Simulation summary

Calculations on Ti4C2AsSe [P-6m2] with HSE06 yield a conventional cell volume (Z = 1) of 104.6 Å³.

With PET-OMAD-S (machine-learned potential), we obtain for ZrHfSe2H4 [Pm] a conventional cell volume of 93.84 Å³ and a number of formula units Z of 1.

With PBEsol, we obtain for Al6P3As2Sb [P3m1] a conventional cell volume (Z = 1) of 270.6 Å³.

Calculations on Bi2GaBa7O2 [I4/mmm] with r²SCAN yield a conventional cell volume (Z = 2) of 844.3 Å³ and a volume per atom of 35.18 Å³.